Simulation summary

HfZr3 (11-20) surface in P6/mmm, no. 191, slab: large
functional: BEEF-vdW, on RPBE's structures
adsorption energy of H by BEEF-vdW: -1.02 eV